First-principles data

Q: What does HSE06 give for In on N's site in Mg2InPN4 (space group Pmn21) (site 4b at 0.21 0.82 0.1) (remark: further charges may be stable)?
A: The ε(+/0) − Ev is 2.36 eV, the Ec − ε(+/0) is 0.86 eV, the ε(0/−) − Ev is 3.10 eV and the Ec − ε(0/−) is 0.12 eV.